Compound; Symmetry; Method; Result
Y3InAg2; P-3m1; PBEsol; "conventional cell volume 143.0 Å³; number of atoms in the cell 6"
hexagonal Al2B6Zn; P6/mmm, #191; r2SCAN+rVV10; "conventional cell volume 77.40 Å³; number of formula units Z 1; volume per atom 8.600 Å³"